r²SCAN+U+rVV10 run on Cr1 I6 Ir1 (space group No. 5) finished: site-averaged Cr spin moment (incl. induced contributions) = 3 Bohr magnetons
r2SCAN run on cubic CsFeO₂ finished: site-averaged Fe spin moment (incl. induced contributions) = 4.51 Bohr magnetons
r2SCAN run on Co1 Cr4 Mn1 S8 (space group No. 216) finished: site-averaged Co spin moment (incl. induced contributions) = 2.71 Bohr magnetons, site-averaged Mn spin moment (incl. induced contributions) = 4.71 Bohr magnetons, site-averaged Cr spin moment (incl. induced contributions) = 3 Bohr magnetons
r²SCAN+U+rVV10 run on Cl4 Cr1 Cs2 (space group No. 64) finished: site-averaged Cr spin moment (incl. induced contributions) = 4 Bohr magnetons
r²SCAN+U run on CoSO4·H2O (space group C2/c) finished: site-averaged Co spin moment (incl. induced contributions) = 3 Bohr magnetons
r²SCAN+U run on F6 Mo1 Y1 (space group No. 148) finished: site-averaged Mo spin moment (incl. induced contributions) = 3 Bohr magnetons
r²SCAN+U run on Co1 Li2 O8 S2 (space group No. 14) finished: site-averaged Co spin moment (incl. induced contributions) = 3 Bohr magnetons
r2SCAN run on Sr3CuRhO6 (space group C2/c) finished: site-averaged Cu spin moment (incl. induced contributions) = 1 Bohr magnetons, site-averaged Rh spin moment (incl. induced contributions) = 1 Bohr magnetons
r²SCAN+U run on Cr1 F8 Sn2 Sr1 (space group No. 47) finished: site-averaged Cr spin moment (incl. induced contributions) = 4 Bohr magnetons
r2SCAN run on Ir3 La3 O11 (space group No. 201) finished: site-averaged Ir spin moment (incl. induced contributions) = 0.78 Bohr magnetons
r²SCAN+rVV10 run on C₆H₁₂Cl₂MnN₄O₂ (space group No. 14) finished: site-averaged Mn spin moment (incl. induced contributions) = 5 Bohr magnetons
r2SCAN run on Ba3 Ir2 Ni1 O9 (space group No. 194) finished: site-averaged Ni spin moment (incl. induced contributions) = 1.99 Bohr magnetons, site-averaged Ir spin moment (incl. induced contributions) = 1.99 Bohr magnetons
r2SCAN run on Cr1 S1 Sb1 (space group No. 198) finished: site-averaged Cr spin moment (incl. induced contributions) = 3 Bohr magnetons
r2SCAN run on CaMgNi4 (space group F-43m) finished: site-averaged Ni spin moment (incl. induced contributions) = 0.34 Bohr magnetons
r2SCAN run on Fe1 P1 Ti1 (space group No. 189) finished: site-averaged Fe spin moment (incl. induced contributions) = 1.7 Bohr magnetons
r²SCAN+rVV10 run on Cr(C₃H₆O)₂(SCN)₂ (space group No. 2) finished: site-averaged Cr spin moment (incl. induced contributions) = 4 Bohr magnetons